First-principles data

Task: estimate the r2SCAN with HSE06 band edges result for HfN on InGaP2(110) (remark: this method failed a lab check: a barrier's change between two contacts on one III–V crystal; this method failed a lab check: a barrier's change between two nitrides or other such compounds on Si or Ge).
Answer: Schottky barrier Φ<sub>n</sub> 0.79 eV and Schottky barrier Φ<sub>p</sub> 0.94 eV

Task: estimate the r2SCAN+rVV10 result for RbCuSbCl<sub>6</sub> (space group No. 1).
Answer: total magnetic moment per atom 0.00 Bohr magnetons per atom

Task: estimate the r2SCAN result for SrMg<sub>2</sub>SnGe (space group No. 107) (superlattice with 3/3 periodicity).
Answer: crystallographic density D<sub>x</sub> 4.245 g/cc, mean nearest-neighbor separation 2.924 Å, cell parameter a 4.635 Å, unit cell dimension c 35.79 Å, mean bond length at the Sn site for 5-fold coordination 2.878 Å and mean bond length at the Ge site for 5-fold coordination 2.738 Å

Q: What does HSE06 give for beta-cristobalite silica (space group No. 122)?
A: The lowest zone-centre optic mode frequency (negative when imaginary) is 124.5 cm-1.

Q: What does r2SCAN give for Mg<sub>2</sub>RhPt (space group No. 225)?
A: The L* is 84, the a* (CIELAB colour) is -3, the b* is 10 and the colour coordinate C* (CIELAB) is 11.

Q: What does r2SCAN give for Sc2PtAg (space group P4/mmm)?
A: The ρλ along the worst axis is 10.1 ×10⁻¹⁶ Ω m².

Task: estimate the rVV10 result for C<sub>16</sub>H<sub>22</sub>Br<sub>6</sub>F<sub>2</sub>P<sub>2</sub>Sn (space group No. 2).
Answer: G<sub>VRH</sub> 2.92 GPa, E<sub>VRH</sub> 7.99 GPa and Poisson's ratio (Voigt–Reuss–Hill average) 0.371

Q: What does r2SCAN give for Ba<sub>2</sub>ScPt<sub>4</sub>Sn<sub>3</sub> (space group No. 115)?
A: The V<sub>zz</sub>(Ba) is 3.85 ×10²¹ V/m², the EFG asymmetry (Ba) is 0.92, the Ba NQCC (absolute value) is 22.0 MHz, the frequency of the uppermost Ba NQR line is 12.4 MHz, the V<sub>zz</sub>(Sc) is 3.83 ×10²¹ V/m² and the EFG asymmetry (Sc) is 0.00.

Q: What does r2SCAN with HSE06 band edges give for N at the O position (N<sub>O</sub>) in delafossite copper scandium oxide (space group No. 166) (in the growth limit that most favours this defect) (remark: further charges may be stable)?
A: The ΔH<sub>f</sub> (E<sub>F</sub> = E<sub>VBM</sub> + E<sub>g</sub>/2) is 3.19 eV.

Task: estimate the r2SCAN+rVV10 with HSE06 band edges result for interstitial H (H<sub>i</sub>) in LaSbS<sub>2</sub>Br<sub>2</sub> (space group No. 14) (in the growth limit that most favours this defect).
Answer: ΔE<sub>f</sub>(q = +1) with the Fermi energy at the VBM -0.22 eV, ΔE<sub>f</sub>(q = 0) with the Fermi energy at the VBM 1.84 eV and ΔE<sub>f</sub>(q = -1) with the Fermi energy at the VBM 3.25 eV

Task: estimate the r2SCAN result for YRh3C (space group Pm-3m).
Answer: intrinsic resistivity at 300 K 26.0 μΩ-cm

Q: What does r2SCAN give for Mg<sub>8</sub>Ga<sub>2</sub>Ge (space group No. 12)?
A: The ρλ along the worst axis is 21.8 ×10⁻¹⁶ Ω m².

Task: estimate the r2SCAN+rVV10 result for C<sub>15</sub>H<sub>15</sub>Cl<sub>5</sub>Cu<sub>5</sub>N<sub>3</sub>S<sub>3</sub> (space group No. 8).
Answer: average net Bader charge per N atom -1.35 e, average net Bader charge per H atom 0.21 e, average net Bader charge per Cu atom 0.55 e, average net Bader charge per C atom 0.17 e, average net Bader charge per S atom -0.31 e and average net Bader charge per Cl atom -0.68 e

Q: What does r2SCAN give for Zr<sub>3</sub>NiCu<sub>2</sub> (space group No. 65)?
A: The d ln μ/d ln V of the magnetic moment μ is 2.24 and the bulk modulus of elasticity is 129 GPa.

Q: What does r2SCAN give for Ba2Au4ZnSi3 (space group P-4m2)?
A: The intensity reflection coefficient at 450 nm is 49 %, the intensity reflection coefficient at 550 nm is 57 %, the intensity reflection coefficient at 633 nm is 54 % and the intensity reflection coefficient at 650 nm is 54 %.

Task: estimate the r2SCAN result for Sc<sub>4</sub>Ta<sub>2</sub>Sn<sub>3</sub>C<sub>3</sub> (space group No. 15).
Answer: average net Bader charge per Sc atom 1.58 e, average net Bader charge per Ta atom 1.41 e, average net Bader charge per Sn atom -0.93 e and average net Bader charge per C atom -2.12 e

Q: What does r2SCAN give for the (211) filled skutterudite LaFe<sub>4</sub>P<sub>12</sub> surface (P termination above FeP<sub>2</sub> (out of Fe<sub>2</sub>P<sub>2</sub>) and P)?
A: The electron work function is 4.70 eV.

Q: What does r2SCAN give for Sc<sub>2</sub>AsTe (space group No. 194)?
A: The incompressibility is 80 GPa.

Q: What does r2SCAN+rVV10 give for Y<sub>2</sub>MgTe<sub>4</sub> (space group No. 12)?
A: The conduction-band density-of-states effective mass is 1.3 m₀, the effective density of states in the conduction band at 300 K is 3.6e+19 cm⁻³, the energy separation between the two lowest conduction bands is 0.08 eV, the m<sub>h</sub>* is 0.57 m₀, the m*<sub>DOS</sub>,h is 0.82 m₀ and the effective density of states at the valence band edge at 300 K is 1.9e+19 cm⁻³.

Q: What does PBEsol give for Li<sub>2</sub>B<sub>2</sub>STe<sub>2</sub>Se (space group No. 5)?
A: The static dielectric constant κ is 9.5.

Task: estimate the r2SCAN+D3(BJ) result for AsSBr (space group P63mc).
Answer: lowest zone-centre optic mode frequency (negative when imaginary) 21.81 cm-1

Task: estimate the LDA result for Tl<sub>3</sub>SeCl (space group No. 12) (remark: doubtful: it includes the strain energy of another functional's geometry).
Answer: ΔH<sub>f</sub> -0.52 eV/atom

Task: estimate the a dielectric-dependent hybrid + spin-orbit coupling result for the junction between BiGaO<sub>3</sub> and LaGaO<sub>3</sub>, pseudomorphic on LSAT(001) (remark: this method failed a lab check: barrier for electrons).
Answer: E<sub>c</sub>(LaGaO<sub>3</sub>) - E<sub>c</sub>(BiGaO<sub>3</sub>) 1.42 eV

Task: estimate the PBEsol result for Pt<sub>4</sub>Al (space group No. 87).
Answer: mean atomic volume 14.8 Å³ per atom

Q: What does r2SCAN give for Ca<sub>3</sub>Pt<sub>8</sub>Ag (space group No. 160)?
A: The ΔH<sub>f</sub> is -0.82 eV/atom.

Q: What does r2SCAN+rVV10 give for Cmc21 MoP2(111) on R-3m YOF(0001) (remark: this method failed a lab check: work of separation)?
A: The separation work is 0.46 J m⁻².

Q: What does r2SCAN+rVV10 give for Sr3Si4As (space group R-3m)?
A: The total magnetic moment per atom is 0.00 Bohr magnetons per atom.

Task: estimate the r2SCAN result for Y<sub>3</sub>Mg<sub>2</sub>RhIr<sub>2</sub>In (space group No. 38).
Answer: V<sub>zz</sub>(In) -4.47 ×10²¹ V/m², EFG asymmetry (In) 0.59, In NQCC (absolute value) 83.5 MHz and frequency of the uppermost In NQR line 13.5 MHz

Task: estimate the r2SCAN result for ZrNiIn2 (space group Cmcm).
Answer: Ni NQCC (absolute value) 10.2 MHz, frequency of the uppermost Ni NQR line 5.85 MHz, V<sub>zz</sub>(In) 8.24 ×10²¹ V/m², EFG asymmetry (In) 0.12, In NQCC (absolute value) 154 MHz and frequency of the uppermost In NQR line 25.6 MHz

Task: estimate the HSE06 result for chromium selenide bromide (CrSeBr) (space group No. 12).
Answer: total magnetic moment per atom 1.00 Bohr magnetons per atom

Q: What does r2SCAN give for CsLiPtF<sub>6</sub> (space group No. 149)?
A: The crystallographic density D<sub>x</sub> is 4.660 g/cc, the mean nearest-neighbor separation is 2.071 Å, the cell parameter a is 5.266 Å, the unit cell dimension c is 6.661 Å and the ⟨d⟩ from the Cs site to its 6 NNs is 2.949 Å.

Q: What does r2SCAN+rVV10 give for Rb2CeYSe4 (space group P2/m)?
A: The ΔH<sub>f</sub> is -2.02 eV/atom.